DFT results

an optimally tuned hybrid with spin-orbit coupling predicts that rhombohedral ordered CuGa0.4Al0.6O2 in R-3m, no. 166 has a calculated VBM–CBM gap of 3.50 eV.
GW (G₀W₀@r²SCAN) gives triclinic Te3SeO8 in P-1, no. 2 a calculated VBM–CBM gap of 4.43 eV.